Crystal & Space group & Case & Functional & Result \\
\hline
YCr$_x$Mn$_{1-x}$O$_3$ (x = 0.5) & Pnma & random substitutional alloy & r²SCAN+U & average Cr–O nearest-neighbor distance 2.00 Å; average Mn–O nearest-neighbor distance 2.02 Å \\
CaSn$_x$Zr$_{1-x}$O$_3$ (x = 0.625) & Pnma & random substitutional alloy & r²SCAN & average Sn–O nearest-neighbor distance 2.07 Å; average Zr–O nearest-neighbor distance 2.09 Å \\